Simulation summary

With r2SCAN, we obtain for Ag3ClI2 (Imm2) a hole mass (harmonic mean over directions) of 0.599 m_e. Calculations on a two-dimensional structure of LuScS2Br2 (Pmm2) (1 monolayer) with rVV10 yield a hole mass (harmonic mean over directions) of 0.456 m_e.